First-principles data

[r²SCAN] Cu2AuGeTe4 (space group Ama2, no. 40): unit-cell volume (Z = 4) = 879.0 Å³
[LDA] LaNaAsI (space group P4/mmm, no. 123): unit-cell volume (Z = 1) = 117.2 Å³
[r²SCAN] lanthanum europium zirconium nitride LaEuZr2N4 (space group R-3m, no. 166): unit-cell volume (hexagonal axes, Z = 3) = 342.7 Å³
[r²SCAN] barium cadmium hydride BaCdH4 (space group I41/a, no. 88): unit-cell volume (Z = 4) = 385.0 Å³
[r2SCAN+rVV10] chromium boride Cr5B3 (space group I4/mcm, no. 140): unit-cell volume (Z = 4) = 287.0 Å³, volume per atom = 8.970 Å³
[r²SCAN] Sc5Ge4 (space group P41212): unit-cell volume = 708.8 Å³, number of formula units Z = 4
[r²SCAN] chalcopyrite-type CuPN2: unit-cell volume = 152.6 Å³, number of atoms in the cell = 16
[r²SCAN] Li-Mg-Hg-Cd compound Li2Mg2HgCd5 (space group R-3m, no. 166): unit-cell volume (hexagonal axes) = 595.2 Å³, number of formula units Z = 3, volume per atom = 19.84 Å³
[PET-MAD-S 1.6 (machine-learned potential)] GaIn2AsSb2 (space group P3m1, no. 156): unit-cell volume (6 atoms) = 184.2 Å³
[PET-MAD-S 1.6 (machine-learned potential)] InGaSe2 (space group I222): unit-cell volume = 417.6 Å³, number of formula units Z = 4, volume per atom = 26.10 Å³
[PET-OMat-S (machine-learned potential)] Pb2TeS (space group Cm, no. 8): unit-cell volume = 782.1 Å³, number of formula units Z = 6
[HSE06] yttrium silver bismuth sulfide YAgBi2S5 (space group C2/m, no. 12): unit-cell volume = 872.6 Å³, number of atoms in the cell = 36, volume per atom = 24.24 Å³
[r²SCAN] ScGeO (space group P4/nmm, no. 129): unit-cell volume = 93.78 Å³, number of formula units Z = 2
[PET-OMAD-S (machine-learned potential)] rubidium gold copper telluride Rb2AuCuTe2 (space group C2/m, no. 12): unit-cell volume (12 atoms) = 456.1 Å³
[HSE06] GdPt (space group Pnma): unit-cell volume = 182.0 Å³, number of atoms in the cell = 8, volume per atom = 22.75 Å³
[LDA] GeSiN2O (space group P21, no. 4): unit-cell volume (Z = 2) = 126.9 Å³, volume per atom = 12.69 Å³